## NiPtP4 (P21/c)
r²SCAN results
magnetic moment per formula unit: 0.00 μB